Simulation summary

MoAs2 [C2/m, No. 12] by r²SCAN → formation energy -0.3 eV/atom
PdCd4 [Im-3m, No. 229] by r²SCAN → volumetric mass density 7.69 g cm⁻³, atomization energy per atom 1.86 eV/atom, Fermi-level density of states 0.26 per eV per atom
Na2PbSeBr2 [I4/mmm, No. 139] by HSE → computed band gap 1.5 eV
KLiSr2F6 [Cmc2_1, No. 36] by r²SCAN → magnetic moment per atom 0.0 μ_B/atom
NiMnTeO6 [P4_2nm, No. 102] by r²SCAN → computed band gap 0.6 eV
K4Ag2Te [R-3m, No. 166] by HSE → computed lowest direct bandgap 1.69 eV, volumetric mass density 2.68 g cm⁻³, formation energy with respect to competing phases 144 meV atom⁻¹
Fe3F8 [Amm2, No. 38] by r2SCAN+U → maximum atomic magnetic moment μ_max 4.10 μB, μ_0M 0.00 T, absolute value of the spin polarization at E_F 0.0 %, ferromagnetic stabilization energy relative to the lowest competing magnetic order -69 meV per magnetic atom
GdB9 [P-3m1, No. 164] by r²SCAN → maximum atomic magnetic moment μ_max 6.97 μB, μ_0M 0.78 T, absolute value of the spin polarization at E_F 29 %, ferromagnetic stabilization energy relative to the lowest competing magnetic order 0.0 meV per magnetic atom
Cs3RbAu4 [Pm-3m, No. 221] by GGA-PBE → formation energy -0.3 eV/atom
TlGa(SO4)2 [P321, No. 150] by r²SCAN → magnetic moment per atom 0.0 μ_B/atom
RaHBr [Pnma, No. 62] by HSE → computed lowest direct bandgap 4.67 eV
hexagonal La2O3 [P-3m1, No. 164], (0001) biaxial strain, ε_∥ = +2.4%, ε_⊥ = 0 by HSE06@PBE → computed lowest direct bandgap 5.874 eV [experimental value: La2O3 (C-form, Ia-3): optical gap 5.6 eV (film, onset of strong absorption, UV absorption edge)]
CdNi2F7 [P2_1/c, No. 14] by r2SCAN+U → volume per atom 13 Å^3/atom
MnGeO3 [Pm-3m, No. 221] by r²SCAN → maximum atomic magnetic moment μ_max 4.57 μB, μ_0M 0.00 T, ferromagnetic stabilization energy relative to the lowest competing magnetic order -19 meV per magnetic atom [experimental value: MnGeO3 (orthopyroxene (enstatite type), Pbca): ordered moment 4.27 μB (for Mn, 4.2 K, first Mn sublattice, neutron diffraction)]
MgZnO2 [P4/mmm, No. 123] by GGA-PBE → hole effective mass m_h* harmonically averaged over directions 0.803 m₀
CaNb2O6 [C2/m, No. 12] by r2SCAN+rVV10 → computed band gap 4.2 eV